| Crystal | Space group | Theory | cv at 298 K [J/g·K] |
|---|---|---|---|
| CrO3 | P21/c | r2SCAN+rVV10 | 0.693 |
| orthorhombic SmBS₃ | Pna2₁, orthorhombic | r2SCAN | 0.396 |